Computed values

MACE-MPA-0 (machine-learned potential) gives MgHfN2 (R-3m) a formation energy of -1.51 eV per atom.
r2SCAN+rVV10 predicts that InCdSbSe (R3m, #160) has a mean on site force constant (Cd) of 69 N/m, a mean on site force constant (In) of 131 N/m, a mean on site force constant (Sb) of 143 N/m and a mean on site force constant (Se) of 97 N/m.
DFT-r2SCAN gives Zr₂MgLa (P4mm, #99) a states at the Fermi level of 1.11 per eV per atom.
DFT-r2SCAN predicts that In₄Ag₂Ba₃ (C2/m, #12) (remark: metallic, and in good metals electrons carry most of the heat) has a bulk over shear modulus of 1.78, a longitudinal sound speed of 2.97 km/s, a transverse sound speed of 1.68 km/s, a mean sound speed of 1.87 km/s, a Debye temperature of 176 K and a minimum lattice thermal conductivity of 0.35 W/(m K).
r2SCAN+U+rVV10 predicts that C₄H₁₄Br₂N₂NiO₆ (P2₁/c, #14) has a magnetic moment of 0.07 μB per atom.
r2SCAN+rVV10 gives the (100) surface plane of AlLa₃O (Pm-3m, #221) (top layer La₂O, then LaAl and, on the other side, top layer LaAl, then La₂O) a mean surface energy of 1.05 J/m² and a mean tensile surface stress averaged over directions of 1.2 N/m.
DFT-r2SCAN gives tetragonal YOF (P4/nmm) a bulk modulus of 92 GPa.
DFT-HSE06 gives Au₂Cs₂P₂S₆ (C2/m, #12) a computed least direct gap of 2.72 eV, a computed band gap with spin-orbit coupling of 2.66 eV and a computed least direct gap with spin-orbit coupling of 2.66 eV.
DFT-r2SCAN gives HgZn₂S₃ (P1, #1) a volume of 19.6 Å³ per atom.
DFT-r2SCAN predicts that Ca₈Li₂O₉ (R-3m, #166) has a computed least direct gap of 4.66 eV.
DFT-HSE06 predicts that LaMnF5 (C2/c) has a computed band gap of 5.44 eV.
DFT-r2SCAN gives CoGe₂ (Pnnm, #58) a resistivity times mean free path along worst axis of 30.5 ×10⁻¹⁶ Ω m² and a spin polarisation of current of 96 %.
DFT-r2SCAN predicts that InCu₂BaSe₃S (Cm, #8) (-4.5% uniaxial strain along [010]) has a density of states within about 0.2 eV of the Fermi level of 0.417 states/eV per atom, an energy relative to the unstrained cell of 10.60 meV/atom and a uniaxial stress, positive in tension of -2.904 GPa.
HSE06 with r2SCAN's spin-orbit shift predicts that 1L-HfNCl/1L-GaSe has a computed lower sheet's gap of 2.98 eV and a computed upper sheet's gap of 3.37 eV.
DFT-HSE06 predicts that BaRa₃O₄ (Cmmm, #65) (on the lattice of Ra3SrO4) has a computed smallest direct gap of 2.966 eV.
r2SCAN+rVV10 predicts that Fm-3m Ag(111) on Pm-3m LaAlO3(110) has a shortest distance across of 2.24 Å and an interface dipole of 0.75 eV.
DFT-r2SCAN predicts that SrGaSn (P3m1) has a shear modulus of 31.5 GPa, a Young's modulus of 75.9 GPa, a Poisson ratio of 0.21, a density of 5.30 g/cm³, a hydrostatic bulk modulus of 41.1 GPa and a universal anisotropy index of 0.62.
r2SCAN+rVV10 predicts that HfGeTe4 (Cmc21) (at 300 K) has a frequency below which heat is carried (50%) of 31 cm-1 and a frequency below which heat is carried (90%) of 72 cm-1.
r2SCAN+U gives Cu₂CaTl₃F₉ (C2, #5) a nearest neighbours (Cu–F) of 1.90 Å, a nearest neighbours (Ca–F) of 2.20 Å and a nearest neighbours (Tl–F) of 2.72 Å.
r2SCAN+rVV10 gives Ag(111)/CaUO₄(01-12) (remark: this method failed a lab check: work of separation) a work of separation of 0.749 J/m².
r2SCAN+rVV10 predicts that KPu4Br8 (R-3m) has a sizes of spin moments (with spin-orbit coupling, Pu) of 5.15 μB.
DFT-r2SCAN predicts that RuInKH₆ (P312, #149) has a lowest optical phonon at the zone centre (negative if imaginary) of 72.88 cm⁻¹.
DFT-r2SCAN gives La2Mg2Rh4B (I4/mmm) (remark: elastically unstable) a density of 7.68 g/cm³.
DFT-r2SCAN predicts that Al₄Zn₄Mg₃Cu₅LiSe₁₆ (P1, #1) has an electronic permittivity by r2SCAN of 6.31.
r2SCAN+rVV10 shifted to the HSE06 gap gives Au2GeTe2 (P21/c) a computed onset above band gap of 0.07 eV, an onset of direct absorption at 10 per μm of 1.29 eV, a direct absorption at 589 nm of 40 per μm and an efficiency of an ideal solar cell 0.5 μm thick by direct absorption of 21.8 %.
DFT-PBEsol predicts that La₄N₂Se₃ (C2/c, #15) has a computed widest gap near the Fermi level of 1.538 eV and a computed gap between filled and empty levels of 1.538 eV.
DFT-r2SCAN predicts that V₂Mg₂BaO₈ (I4₁/acd, #142) (at 600 K) has a median free path (heat carriers) of 8.2 nm, a median speed (heat carriers) of 2.4 km/s and a median lifetime (heat carriers) of 3.4 ps.
r2SCAN+rVV10 predicts that ordered Hf₀.₂₅Zr₀.₇₅Se₂ (R-3m, #166) has an elastic constant (C11) of 116 GPa, an elastic constant (C12) of 24.7 GPa, an elastic constant (C13) of 9.3 GPa, an elastic constant (C33) of 33.6 GPa, an elastic constant (C44) of 4.1 GPa and an elastic constant (C14) of 1.0 GPa.
DFT-r2SCAN predicts that HfSc₂Se₄ (Cmmm, #65) has a unscreened plasma energy of free electrons of 4.05 eV, a least unscreened plasma energy over polarisations of 3.64 eV, a lowest plasmon of 10.96 eV, a sunlight absorbed by an opaque piece of 61 %, a daylight through a 10 nm film of 75 % and a width of hyperbolic range of 0.00 eV.
DFT-HSE06 predicts that YSbO₃ (R3m, #160) has a computed least direct gap of 4.90 eV, a computed band gap with spin-orbit coupling of 4.75 eV and a computed least direct gap with spin-orbit coupling of 4.89 eV.
DFT-r2SCAN gives GaN(000-1) covered by Zn an interface energy of 1.17 J/m².
PET-OMat-S (machine-learned potential) predicts that Cu₃Y₃SiGe₂ (P-62m, #189) has a volume of 18.5 Å³ per atom.